Computed values

Task: estimate the DFT (PBEsol) result for Ga5P2AsSb2 (space group I-4m2) (-2% biaxial strain in the (001) plane) (remark: doubtful: the gap is so narrow that the bands may be inverted).
Answer: hole effective mass mh* harmonically averaged over directions 0.080 m_0

Q: What does r2SCAN+U give for Na5NpO4 (space group C2/m, no. 12)?
A: The number of interstitial electrons per formula unit is 0.33.

Q: What does r2SCAN meta-GGA give for ordered Mg0.4Hg0.4Zn0.2Te (space group I-4m2, no. 119)?
A: The average electron effective mass is 0.10 m_0.

Task: estimate the vdW-DF-C09 result for Mg4Ag3In (space group P4/mmm, no. 123).
Answer: average volume per atom 19 Å³ per atom

Task: estimate the r2SCAN meta-GGA result for WIr3 (space group Pm-3m, no. 221).
Answer: density 21.67 g/cm^3, mean NN distance 2.742 Å, lattice parameter a 3.877 Å and average of the 12 shortest interatomic distances from the W site 2.742 Å

Q: What does BLYP give for In2Al3N4As (space group R3m, no. 160)?
A: The DOS within ~0.2 eV of EF is 0.176 states/eV per atom.

Q: What does r2SCAN+rVV10 give for NH4NaSO4·2H2O (space group P212121)?
A: The computed Eg (direct) is 5.74 eV.

Task: estimate the r2SCAN meta-GGA result for CoAl3 (space group Pnma, no. 62).
Answer: reflectance at 450 nm 50 %, reflectance at 550 nm 48 %, reflectance at 633 nm 47 % and reflectance at 650 nm 48 %

Q: What does r2SCAN+rVV10 give for Fe at the Cu position (Fe(Cu)) in CuSbTe (space group Pnma, no. 62) (1 out of 8) (remark: doubtful: it includes the strain energy of another functional's geometry)?
A: The substitutional energy is 0.7 eV.

Task: estimate the r2SCAN with spin–orbit coupling result for electron carriers in Na4P2S6 (space group C2/m, no. 12).
Answer: peak thermoelectric power factor per relaxation time at 300 K for a thermopower magnitude of 100 μV/K or more 5.0 ×10¹⁰ W/(m K² s)

Q: What does PET-OMAD-S (machine-learned potential) give for ordered AlP0.4As0.6 (space group I-4m2, no. 119)?
A: The shear modulus (VRH average) is 38.37 GPa, the polycrystalline Young's modulus (Hill) is 98.05 GPa, the elastic modulus C11 is 132.4 GPa, the elastic modulus C12 is 31.93 GPa, the elastic modulus C13 is 56.35 GPa and the elastic modulus C33 is 106.9 GPa.

Q: What does r2SCAN with spin–orbit coupling give for electron carriers in Y2Ti2O7 (space group C2/m, no. 12) (remark: The electrons are so heavy that they may hop rather than move in bands, which the calculation assumes)?
A: The thermoelectric power (TEP) at 300 K with doping of 1e+18 per cubic centimetre is -814 μV K⁻¹, the thermoelectric power (TEP) at 300 K with doping of 1e+19 per cubic centimetre is -616 μV K⁻¹, the thermoelectric power (TEP) at 300 K with doping of 1e+20 per cubic centimetre is -417 μV K⁻¹ and the thermoelectric power (TEP) at 300 K with doping of 1e+21 per cubic centimetre is -222 μV K⁻¹.